Computed values

crystal & symmetry & method & result \\
\hline
MoPd6Al & P4/mmm, no. 123 & DFT (r2SCAN) & energy above hull 47 meV/atom; cohesive energy 4.55 eV/atom; states at Fermi level 0.42 per eV per atom; unenhanced Sommerfeld coefficient 7.84 mJ/(mol K²); density 10.74 g/cm³ \\
La5Au3 & P6_3/mcm, no. 193 & DFT (r2SCAN) & energy above hull 41 meV/atom; cohesive energy 4.40 eV/atom; states at Fermi level 0.96 per eV per atom; unenhanced Sommerfeld coefficient 18.16 mJ/(mol K²); density 8.85 g/cm³; formation energy with spin-orbit coupling -0.685 eV/atom \\